According to r2SCAN, NaMn3O6 (Cmcm) has a formation energy of -2.0 eV per atom.